Au₃BiTe₄ (I4/mmm, tetragonal) | PBEsol | unit-cell volume 406.8 Å³ | number of atoms in the cell 16
Cs2RbAsF6 (Fm-3m) | HSE06 | unit-cell volume (40 atoms) 856.5 Å³ | volume per atom 21.41 Å³
MgCuP (P4/nmm, tetragonal) | PBEsol | unit-cell volume (6 atoms) 88.73 Å³
Zn6ScHfN6 (P-3m1) | r²SCAN | unit-cell volume (14 atoms) 161.6 Å³ | volume per atom 11.54 Å³
ZrTiO4 (I-4m2) | PET-MAD-S 1.6 (machine-learned potential) | unit-cell volume 154.2 Å³ | number of atoms in the cell 12
Cd₂Al₂Te₅ (P-3m1, trigonal) | rev-vdW-DF2 | unit-cell volume 279.6 Å³ | number of atoms in the cell 9
rock-salt lanthanum monosulfide (Fm-3m, cubic) | SevenNet-0 (machine-learned potential) | unit-cell volume (8 atoms) 203.0 Å³
Ba2FeNbO6 (I4/mmm) | SevenNet-l3i5 (machine-learned potential) | unit-cell volume (20 atoms) 276.8 Å³ | volume per atom 13.84 Å³